compound  symmetry  system  theory  remark  result
NaPrTe₂  Fd3̄m  V_Te center  r²SCAN+rVV10 with HSE06 band edges  further charges may be stable  number of unpaired electrons in the +2 charge state 0.00; number of unpaired electrons in the +1 charge state 1
Rb₂ZnH₄  Pnma  Al_Zn center  r²SCAN with HSE06 band edges  -  number of unpaired electrons in the +1 charge state 0.00; number of unpaired electrons in the 0 charge state 1; number of unpaired electrons in the -1 charge state 0.00
ilmenite-type CuVO₃  R3̄  Cuᵢ center  r²SCAN with HSE06 band edges  -  number of unpaired electrons in the +1 charge state 0.00; number of unpaired electrons in the 0 charge state 1
alpha-Al₄SiC₄  -  B_Si center  r²SCAN with HSE06 band edges  further charges may be stable  number of unpaired electrons in the 0 charge state 1; number of unpaired electrons in the -1 charge state 0.00
BaAgSeF  P4/nmm  Sr_Ag center  r²SCAN with HSE06 band edges  further charges may be stable  number of unpaired electrons in the +1 charge state 0.00; number of unpaired electrons in the 0 charge state 1
MgZn₂Te₃  Cc  V_Zn center, site 4a at 0.0 0.25 0.5  r²SCAN+rVV10 with HSE06 band edges  further charges may be stable  number of unpaired electrons in the -1 charge state 1; number of unpaired electrons in the -2 charge state 0.00
monoclinic LaTaO4  P21/c  interstitial Ta  r²SCAN with HSE06 band edges  further charges may be stable  number of unpaired electrons in the +5 charge state 0.00; number of unpaired electrons in the +3 charge state 0.00; number of unpaired electrons in the +2 charge state 1; number of unpaired electrons in the +1 charge state 0.00
Tb₃ONSe₂  C2/m  V_N center  r²SCAN with HSE06 band edges  further charges may be stable  number of unpaired electrons in the +3 charge state 0.00; number of unpaired electrons in the +2 charge state 1; number of unpaired electrons in the +1 charge state 0.00
Sr₃TeS₂  Immm  N_S center  r²SCAN+rVV10 with HSE06 band edges  -  number of unpaired electrons in the +1 charge state 2; number of unpaired electrons in the 0 charge state 1; number of unpaired electrons in the -1 charge state 0.00
CaZrV2O8  I-4m2  Cr on Zr's site  r²SCAN with HSE06 band edges  -  number of unpaired electrons in the +1 charge state 1; number of unpaired electrons in the 0 charge state 2; number of unpaired electrons in the -1 charge state 3; number of unpaired electrons in the -2 charge state 4
hexagonal GaN  -  Ga_N center  r²SCAN with HSE06 band edges  further charges may be stable  number of unpaired electrons in the +4 charge state 0.00; number of unpaired electrons in the +3 charge state 1; number of unpaired electrons in the +1 charge state 1; number of unpaired electrons in the -1 charge state 1
HfZrO₄  P2₁  Y_Zr center  r²SCAN with HSE06 band edges  -  number of unpaired electrons in the +1 charge state 0.00; number of unpaired electrons in the 0 charge state 1; number of unpaired electrons in the -1 charge state 0.00
wurtzite AlSb  P63mc  N on Sb's site  r²SCAN+rVV10 with HSE06 band edges  -  number of unpaired electrons in the 0 charge state 0.00; number of unpaired electrons in the -1 charge state 1; number of unpaired electrons in the -2 charge state 0.00
Sb2S3  P-1  F on S's site, site 2i at 0.06 0.09 0.38  r²SCAN+rVV10 with HSE06 band edges  -  number of unpaired electrons in the +1 charge state 0.00; number of unpaired electrons in the 0 charge state 1; number of unpaired electrons in the -1 charge state 0.00
orthorhombic SrZrO₃  Pnma  Zr_Sr center  r²SCAN with HSE06 band edges  further charges may be stable  number of unpaired electrons in the +2 charge state 0.00; number of unpaired electrons in the +1 charge state 1
In₆TeO₁₂  R3̄  V_In center  r²SCAN with HSE06 band edges  further charges may be stable  number of unpaired electrons in the +3 charge state 0.00; number of unpaired electrons in the +2 charge state 1; number of unpaired electrons in the +1 charge state 0.00; number of unpaired electrons in the 0 charge state 1; number of unpaired electrons in the -2 charge state 1; number of unpaired electrons in the -3 charge state 0.00